1. B5AsN4 (P21): r2SCAN+rVV10 magnetic moment 0.00 μB per formula unit
2. MnFeSb<sub>2</sub>O<sub>6</sub> (Cm, #8): LAK (remark: another spin order may be lower) magnetic moment 8.58 μB per formula unit